* monoclinic CaCeI₄ (P2/m): r2SCAN+rVV10 total DOS at the Fermi energy calculated with SOC 0.46 per eV per atom
* TiP2O7 (C2/c): r2SCAN shifted to the HSE06 gap refractive index in the long-wavelength limit 1.86, clamped-ion dielectric permittivity ε(∞) 3.46, refractive index at 589 nm 1.91, birefringence Δn at long wavelengths 0.065, 589 nm birefringence 0.076, reciprocal dispersive power 25
* monoclinic IrV₂Te₆ (C2/m): r2SCAN meta-GGA magnetic moment 0.00 μ_B/atom
* monoclinic C₆H₆N₂O₄S (P2₁): r2SCAN+rVV10 electric field gradient V_zz at S 2.46 ×10²¹ V/m², EFG asymmetry parameter η at the S site 0.12, magnitude of C_Q(S) 4.12 MHz, max. NQR freq. (S) 2.07 MHz
* monoclinic Mn(HSO₄)₂ (P2₁/c): r2SCAN+U bulk modulus B_0 31 GPa
* orthorhombic Sr₂AgAuPd₂Si₄ (C222): SevenNet-l3i5 (machine-learned potential) formation energy from the elements -0.56 eV per atom
* P-3m1 CaMg2N2(0001) on F-43m CdSe(110): r2SCAN+rVV10 with HSE06 band edges band offset VBM(CaMg₂N₂) − VBM(CdSe) 0.63 eV, band offset CBM(CaMg₂N₂) − CBM(CdSe) 2.55 eV
* orthorhombic KVO₂(SO₄) (P2₁2₁2₁): r2SCAN meta-GGA static dielectric constant κ 9.9
* Ag6InGa (R-3): r2SCAN meta-GGA ρλ along the worst axis 15.0 ×10⁻¹⁶ Ω m²
* rhombohedral Fe₂(SO₄)₃: r2SCAN+U and HSE06 frequency of the most intense IR-active phonon 1090 cm⁻¹, integrated molar absorption coefficient of the strongest IR band 6905 km/mol, summed IR intensity ΣI_IR 19165 km/mol, maximum polar-mode LO frequency ω_LO 1276 cm⁻¹
* cubic La₂₁Fe₈C₁₂Sb₇ (Fm-3m): r2SCAN meta-GGA largest on-site spin moment (sphere-integrated) 1.75 μB
* CaMg7Al5 (Imm2): r2SCAN meta-GGA number of electrons per f.u. not assigned to any atom 0.63
* Sr2MnSnCl8 (P2/m): HSE06 hybrid DFT maximum magnitude of the atomic-sphere moment μ(Mn) 4.53 μB
* tetragonal SrLa₂AlO (P4/mmm): r2SCAN+rVV10 real part of the dielectric constant at a wavelength of 633 nm -6.0, imaginary part of the relative permittivity at 633 nm 17
* cubic CaF₂: HSE06 hybrid DFT a-axis lattice constant 5.468 angstrom, density 3.173 g/cc, nearest-neighbor distance averaged over all atoms 2.368 angstrom, mean nearest-neighbour (NN) distance of calcium for a coordination number of 8 2.368 angstrom; vs experiment: a = 5.46 Å (cubic), density 3.18 g/cm³ (cubic, 293 K)
* Hf₀.₇₃Ta₀.₂₇Ox glass: r2SCAN+rVV10 (remark: a learned potential made the glass) density 9.164 g/cc, Young's modulus 141.488 GPa, average cation coordination 6.388, avg. bond length 2.079 angstrom, formation energy per atom -3.523 eV per atom
* Na3As-type Li₃P, point defect Hᵢ, Δμ at the growth limit of lowest defect ΔH_f: r2SCAN with HSE06 band edges (remark: further charges may be stable) E_f(q = +1, E_F = E_VBM) 0.56 eV, E_f(q = -1, E_F = E_VBM) 2.31 eV
* MgGeN₂(010) (Pna2₁) with a Ni₂Ge(001) (Pnma) overlayer: r2SCAN+rVV10 (remark: this method failed a lab check: work of separation) work of separation (WoS) 2.15 J m⁻²
* monoclinic Zr₃Fe₄As₄ (Pm): r2SCAN meta-GGA (remark: metallic, and in good metals electrons carry most of the heat) ratio of bulk to shear moduli (K/G) 1.89, longitudinal sound velocity 5.32 km/s, transverse speed of sound 2.97 km/s, average speed of sound 3.30 km/s, Debye temperature 383 K, lower limit of lattice thermal conductivity 0.95 W/(m·K)
* orthorhombic Sr₄Au₆AlGa (Fmm2): r2SCAN meta-GGA formation energy from the elements -0.75 eV per atom
* orthorhombic Sc₃P₂Se (Immm), with the lattice vectors of Sc₃As₂Se: r2SCAN meta-GGA lowest zone-centre optic mode frequency (negative when imaginary) 128.6 cm⁻¹
* alpha-Ba₂P₂O₇: r2SCAN meta-GGA r.m.s. amplitude of vibration of barium parallel to the a axis at 298 K 0.091 angstrom, root-mean-square displacement of barium atoms along b at 298 K 0.090 angstrom, rms vibrational amplitude of barium in the c direction at 298 K 0.092 angstrom, r.m.s. amplitude of vibration of phosphorus parallel to the a axis at 298 K 0.084 angstrom, root-mean-square displacement of phosphorus atoms along b at 298 K 0.086 angstrom, rms vibrational amplitude of phosphorus in the c direction at 298 K 0.085 angstrom
* ScZr14Ta (Amm2): r2SCAN meta-GGA magnitude of C_Q(Ta) 479 MHz, max. NQR freq. (Ta) 98.2 MHz
* monoclinic BiSb₃Se₄Te₂ (Pm): HSE06+D3(BJ) formation energy from the elements -0.23 eV per atom